First-principles data

LaPdPtSb2 (space group P4/nmm), 121Sb Mössbauer spectrum by r²SCAN => average Mössbauer isomer shift (IS) referenced to InSb 0.83 mm/s